At the PBE level, InGaAsSb (R3m) shows a unit cell volume (hexagonal axes) of 359.3 Å³ and a number of atoms in the cell of 12.
According to HSE06, InAl3P2Sb2 (Cm, no. 8) has a volume of the unit cell (16 atoms) of 412.1 Å³.
At the HSE06 level, AuIn5 (P4/mmm, no. 123) shows a volume of the conventional unit cell of 148.9 Å³ and a number of atoms in the cell of 6.
According to PET-OMat-S (machine-learned potential), NbWSiC3 (P3m1, no. 156) has a unit cell volume of 75.72 Å³, a number of atoms in the cell of 6 and a volume per atom of 12.62 Å³.